Calculated properties

orthorhombic YF3, migration of the Zn interstitial, net charge 0 by RPA+ on HSE06's orbitals (remark: this method missed its lab check) -> migration energy along the [0 1 0] direction 0.39 eV